- ZnS₀.₆₂₅Te₀.₃₇₅/Hg₀.₅Zn₀.₄₃₇₅Mg₀.₀₆₂₅S heterostructure, pseudomorphic on GaAs(001): HSE06 + SOC conduction-band offset (Hg₀.₅Zn₀.₄₃₇₅Mg₀.₀₆₂₅S minus ZnS₀.₆₂₅Te₀.₃₇₅) -1.158 eV, valence-band offset (ZnS₀.₆₂₅Te₀.₃₇₅ minus Hg₀.₅Zn₀.₄₃₇₅Mg₀.₀₆₂₅S) 0.762 eV, theoretical band gap E_g of ZnS₀.₆₂₅Te₀.₃₇₅ 2.030 eV, theoretical band gap E_g of Hg₀.₅Zn₀.₄₃₇₅Mg₀.₀₆₂₅S 1.634 eV
- BaSrTi₂OSe₂F₂ (I4mm, no. 107): r²SCAN plasma frequency ω_p 1.58 eV, √⟨v_F²⟩ 3.12 ×10⁵ m/s, product of electrical resistivity ρ and carrier mean free path λ 65.4 ×10⁻¹⁶ Ω m², lowest free-carrier plasma energy 0.14 eV, Drude plasma energy (maximum over directions) 1.93 eV, product of resistivity and electron mean free path along the most favourable axis 43.8 ×10⁻¹⁶ Ω m²
- MnPtPaO6 (C2/c): r²SCAN theoretical minimum vertical gap between the valence and conduction bands 0.81 eV, theoretical SOC-corrected band gap 0.53 eV
- AgInP₂Se₆ (P3̄1c, no. 163), two-dimensional crystal, 2-layer slab: r2SCAN+D3(BJ) cleaving energy 0.3 J/m2
- TiAuZn (P-6m2): r²SCAN resistivity × MFP, worst axis 26.0 ×10⁻¹⁶ Ω m²
- GaSbO₄ (P2/c, no. 13): SCAN+rVV10 enthalpy of formation -1.9 eV atom⁻¹
- orthorhombic CrB: r²SCAN (remark: The state that began with all its spins parallel has lost its moments, and lies 7.7 meV per spin above this order in r2SCAN, which is far less than parallel spins do in the model. So its spins don't follow the model, and none of these values can be relied on) Curie-Weiss temperature θ_CW -149 K
- Li₂GdScF₈ (I4̄, no. 82): r²SCAN site-projected magnetic moment of Gd 6.86 μ_B